Compound	Space group	Method	Reflectivity (450 nm) [%]	Reflectivity (550 nm) [%]	Reflectivity (633 nm) [%]	Reflectivity (650 nm) [%]
Hf4C2SbP	P-6m2	r2SCAN	45	51	55	55
La3RhAl	C2/m	r2SCAN	51	58	58	58